the yttrium cadmium silicide YCdSi (#187) (wavelength: 633, thickness: 10) was studied in r2SCAN, where its least plasma energy over polarisations equals 3.56 eV, its reflectance at 633 nm equals 51 %, its plasmonic quality −ε1/ε2 at 633 nm equals 0.00, its lightness L* equals 76, its redness a* equals 1 and its yellowness b* equals 6.

Mg2InGa intermetallic (#123) was studied in r2SCAN, where its least plasma energy over polarisations equals 9.03 eV.